First-principles data

Compound, Symmetry, System, Functional, Remark, Result
ZnSn2O5, Cmcm, "interstitial H, in the growth that favours it most", r2SCAN with HSE06 band edges, -, formation energy in the +1 charge state with the Fermi level at the valence band maximum -2.02 eV; formation energy in the 0 charge state with the Fermi level at the valence band maximum 0.69 eV
HgFeNpO₆, P4₂nm, -, r2SCAN+U, -, absolute local spin moment on Fe including SOC 3.92 μ_B
Sr₃Hf₂TiPt₆, Cmmm, -, PET-OMat-S (machine-learned potential), -, B0 90 GPa
VIrGe, F4̄3m, in the unit cell of VCoGe, PBE0-1/3, -, theoretical VBM–CBM gap 2.32 eV
(101̄0) Ba₂MgF₆ surface, P3̄m1, 5.0-Å-thick slab, vdW-DF2, doubtful: it includes the strain energy of another functional's geometry, surface energy 0.80 J m⁻²
Ta₂Te₅, P6₃/mmc, -, r2SCAN+rVV10, the magnetic order is undecided, net spin moment 0.14 Bohr magnetons per atom
CsK₂MoS₄, Fmm2, -, r2SCAN+rVV10, -, energy above hull (E_hull) 42 meV atom⁻¹; crystal binding energy relative to isolated atoms 3.78 eV/atom; mass density 2.97 g/cm3
β-beryllium oxide, -, CB electrons, HSE06+SOC, -, "Seebeck coefficient (1e+18 cm⁻³ doping, 900 K) -567 uV/K; Seebeck coefficient (1e+19 cm⁻³ doping, 900 K) -370 uV/K; Seebeck coefficient (1e+20 cm⁻³ doping, 900 K) -183 uV/K"